Simulation summary

Meep, on r2SCAN with the gap of HSE06 predicts that orthorhombic BaCaZr2O6 in Imm2 has an efficiency of one zone of a flat lens at a wavelength of 365 nm of 65.1 %.